crystal, space group, functional, result
tetragonal Fe₄O₈SnTi, I4̄m2, PBE+U, unit cell volume (28 atoms) 334.0 Å³
CuAlS2, Fdd2, PBEsol, unit cell volume (32 atoms) 578.3 Å³; volume per atom 18.07 Å³